DFT results

Compound  Symmetry  Method  Result
Ni9AlGe2  P4/mmm  r2SCAN  main component Vzz of the EFG tensor at Al -0.07 ×10²¹ V/m²; Al quadrupolar asymmetry parameter ηQ 0.00; Al quadrupolar coupling magnitude 0.237 MHz; highest NQR transition frequency for Al 0.071 MHz; main component Vzz of the EFG tensor at Ge 0.36 ×10²¹ V/m²; Ge quadrupolar asymmetry parameter ηQ 0.00
CdIn2Cl4  Pbam  r²SCAN+rVV10  K/G 1.85; vl 2.81 km s⁻¹; speed of sound (transverse waves) 1.58 km s⁻¹; Debye-averaged speed of sound 1.76 km s⁻¹; Debye temperature 173 K; minimal lattice thermal conductivity (k_min) 0.36 W/mK
LiNiPaO4  Imma  HSE06  theoretical band-gap energy 4.60 eV
HfMn3B2  P6/mmm  r²SCAN+SOC  total spin magnetisation (μ₀M_spin) 1.00 T
LiCaBr3Cl2  Pnma  HSEsol, of the electrons alone, at long wavelengths  linear birefringence 1.007; optical refractive index 2.016
HfV2Ni4As4  Pm  r2SCAN  main component Vzz of the EFG tensor at Hf -12.2 ×10²¹ V/m²; Hf quadrupolar asymmetry parameter ηQ 0.75; Hf quadrupolar coupling magnitude 995 MHz; highest NQR transition frequency for Hf 200 MHz
Hg3ZrS2Cl6  P21/c  GLLB-SC  theoretical offset of the lowest direct bandgap above the fundamental bandgap with the GLLB-SC functional 0.02 eV
LaScTeO6  P-31c  r2SCAN  La 5d electron count per atom (filled states) 1.0; normalized first moment of the occupied La 5d projected density of states about the VBM -2.42 eV; La 4f electron count per atom (filled states) 0.2; normalized first moment of the occupied La 4f projected density of states about the VBM -1.32 eV; Sc 3d electron count per atom (filled states) 1.1; normalized first moment of the occupied Sc 3d projected density of states about the VBM -2.18 eV
Co3Ni  R-3m  r2SCAN  theoretical band-gap energy 0.00 eV
ErMn2H6  F-43m  r2SCAN  bulk modulus B0 101 GPa
AgCrHfS4  P2/m  r2SCAN  energy above hull (E_hull) 24 meV per atom; cohesive energy per atom 4.68 eV per atom; ρ 5.43 g/cm³; SOC-corrected formation energy -1.173 eV per atom
Ca2Sc2Sb2O  I4/mmm  r2SCAN  average atomic basin volume of calcium from Bader analysis 14.9 Å³; average atomic basin volume of scandium from Bader analysis 12.1 Å³; average atomic basin volume of antimony from Bader analysis 45.5 Å³; average atomic basin volume of oxygen from Bader analysis 14.1 Å³
Ca2Co2Ir3B4  Fmmm  r2SCAN  interband ε2 averaged over 800–2500 nm 29
ferroelectric Sn2P2S6  -  r2SCAN  crystal cohesive energy 3.52 eV per atom
Zr2MgIn  I4/mmm  MACE-MPA-0 (machine-learned potential)  E_f -0.19 eV per atom
Ti5WIr4  P4/mmm  r2SCAN  theoretical Eg (with SOC) 0.00 eV